Simulation summary

ZrRuIrAl in F-43m, Co substituting for Ru, 1 in 8
functional: r2SCAN
total magnetization of the cell: 1.071 Bohr magnetons
largest on-site spin moment: 1.429 Bohr magnetons

Y2WO6 in P2/c
functional: r2SCAN+rVV10
incompressibility: 169 GPa

tetragonal CrB
functional: r2SCAN
DOS at the Fermi level: 0.47 per eV per atom

tetragonal YScMgRu in No. 99
functional: r2SCAN
average volume per atom: 22.1 Å^3/atom

film of hexagonal TaS₂(0001) on cubic VFeSb(110)
functional: r2SCAN+rVV10
shortest film–substrate distance: 2.16 Å
interface dipole barrier: 1.91 eV

antifluorite Na2S in Fm-3m
functional: rev-vdW-DF2
incompressibility: 29 GPa
experiment: bulk modulus = 49.4 GPa (antifluorite, isothermal, literature value used as model input)

orthorhombic Rh₅AuZn₆ in No. 71
functional: r2SCAN
interband ε2 at 0.5 eV: 48
interband ε2 at 0.75 eV: 22
interband ε2 at 1 eV: 18
interband ε2 at 1.25 eV: 17
interband ε2 at 1.5 eV: 17
interband ε2 at 2 eV: 18

Ag2GaBO4 in I-4, Mg on Ga's site
functional: r2SCAN with HSE06 band edges
remark: further charges may be stable
number of unpaired electrons in the 0 charge state: 1
number of unpaired electrons in the -1 charge state: 0.00